First-principles data

compound & symmetry & case & method & core-level binding energy referenced to the Fermi level [eV] & core-level ΔE$_b$ [eV] & initial-state core-level shift [eV] & final-state contribution to the core-level shift [eV] \\
\hline
Ba$_6$SbSe$_4$ & No. 63 & Se 3d core level, reference: 2H-NbSe2, in space group 194 & r²SCAN & 54.35 & 1.25 & 0.62 & 0.63 \\
WTi$_3$N$_4$ & No. 221 & W 4f core level, reference: tungsten, in space group 229 & r²SCAN & 32.35 & 0.95 & 1.48 & -0.54 \\
Fe$_5$Si$_2$B & No. 140 & B 1s core level, reference: ZrB2, in space group 191 & r²SCAN & 188.20 & 0.30 & 0.67 & -0.37 \\
WTi & No. 227 & W 4f core level, reference: tungsten, in space group 229 & r²SCAN & 30.46 & -0.94 & -0.82 & -0.12 \\